Simulation summary

formula & method & result \\
\hline
Nb$_3$B$_2$(100) [P4/mbm]/KAs(001) [P2$_1$2$_1$2$_1$] interface & r2SCAN+rVV10 & shortest interatomic distance across the interface 2.18 Å; interface dipole 2.23 eV \\
SiO$_2$(10$\bar{1}$0) [P3$_2$21]/KO(111) [Cmce] interface & r2SCAN+rVV10 & shortest interatomic distance across the interface 2.55 Å \\
Li$_2$CN$_2$(101) [I4/mmm]/SiO$_2$(100) [I$\bar{4}$2d] interface & r2SCAN+rVV10 & shortest interatomic distance across the interface 1.70 Å \\
Au(100) [Fm$\bar{3}$m]/BaSnO$_3$(100) [Pm$\bar{3}$m] interface & r2SCAN+rVV10 & shortest interatomic distance across the interface 2.60 Å; interface dipole 0.261 eV \\
MoC(10$\bar{1}$1) [P$\bar{6}$m2]/CuSbS$_2$(001) [Pnma] interface & r2SCAN+rVV10 & shortest interatomic distance across the interface 1.98 Å; interface dipole -1.09 eV \\
HfSi$_2$(010) [Cmcm]/BaTiO$_3$(100) [Amm2] interface & r2SCAN+rVV10 & shortest interatomic distance across the interface 2.11 Å; interface dipole -0.07 eV \\
YNi$_2$(111) [Fd$\bar{3}$m]/Ba$_3$P$_2$O$_8$(0001) [R$\bar{3}$m] interface & r2SCAN+rVV10 & shortest interatomic distance across the interface 2.47 Å; interface dipole 3.35 eV \\
Pnma Ir3Si4(100) on Pbcm TlF(001) & r2SCAN+rVV10 & shortest interatomic distance across the interface 1.64 Å; interface dipole 1.24 eV \\
V$_3$Sn(100) [Pm$\bar{3}$n]/Ag$_2$BaGeS$_4$(001) [I$\bar{4}$2m] interface & r2SCAN+rVV10 & shortest interatomic distance across the interface 2.29 Å; interface dipole -0.12 eV \\
PdGe(101) [Pnma]/Ba$_4$As$_2$O(110) [I4/mmm] interface & r2SCAN+rVV10 & shortest interatomic distance across the interface 2.50 Å; interface dipole 2.82 eV \\
TiN(100) [Fm$\bar{3}$m]/Y$_2$Si$_2$O$_7$(010) [C2/m] interface & r2SCAN+rVV10 & shortest interatomic distance across the interface 2.26 Å; interface dipole 0.76 eV \\
MnPt(001) [P4/mmm]/ZnGa$_2$O$_4$(100) [Fd$\bar{3}$m] interface & r2SCAN+rVV10 & shortest interatomic distance across the interface 1.89 Å; interface dipole -1.43 eV \\
P63/mmc Nd(0001) on Fm-3m CaO(100) & r2SCAN+rVV10 & shortest interatomic distance across the interface 2.53 Å; interface dipole 2.46 eV \\
P-3m1 ZrTe2(0001) on P21/m V2O5(001) & r2SCAN+rVV10 & shortest interatomic distance across the interface 3.07 Å; interface dipole -2.22 eV \\
Pm-3m ScRh3(100) on Fm-3m NdN(100) & r2SCAN+rVV10 & shortest interatomic distance across the interface 2.09 Å; interface dipole 1.97 eV \\
V$_2$AlC(0001) [P6$_3$/mmc]/ZrO$_2$(111) [Fm$\bar{3}$m] interface, fit 2 & r2SCAN+rVV10 & shortest interatomic distance across the interface 1.98 Å; interface dipole 1.35 eV \\
Ho(0001) [P6$_3$/mmc]/V$_2$MoO$_8$(010) [Cmm2] interface & r2SCAN+rVV10 & shortest interatomic distance across the interface 2.17 Å; interface dipole -2.74 eV \\
Ca(100) [Fm$\bar{3}$m]/BaWO$_4$(001) [I4$_1$/a] interface & r2SCAN+rVV10 & shortest interatomic distance across the interface 2.29 Å; interface dipole 0.40 eV \\
Ni$_3$Ge(100) [Pm$\bar{3}$m]/PrOCl(001) [P4/nmm] interface & r2SCAN+rVV10 & shortest interatomic distance across the interface 2.27 Å; interface dipole 0.73 eV \\
Cu$_3$NbSe$_4$(100) [P$\bar{4}$3m]/Cu$_2$ZnSnSe$_4$(001) [I$\bar{4}$] interface & r2SCAN+rVV10 & shortest interatomic distance across the interface 2.36 Å \\
AuZn(100) [Pm$\bar{3}$m]/MgO(100) [Fm$\bar{3}$m] interface & r2SCAN+rVV10 & shortest interatomic distance across the interface 2.13 Å; interface dipole 1.73 eV \\
Zr$_3$Al$_3$C$_5$(0001) [P6$_3$/mmc]/SrCuAs(0001) [P6$_3$/mmc] interface & r2SCAN+rVV10 & shortest interatomic distance across the interface 2.80 Å; interface dipole 1.59 eV \\
LaPd$_3$(111) [Pm$\bar{3}$m]/Li$_2$PdO$_2$(011) [Immm] interface & r2SCAN+rVV10 & shortest interatomic distance across the interface 2.46 Å; interface dipole 1.18 eV \\
Pm-3m MgAg(110) on C2/c SrAl4O7(001) & r2SCAN+rVV10 & shortest interatomic distance across the interface 2.00 Å \\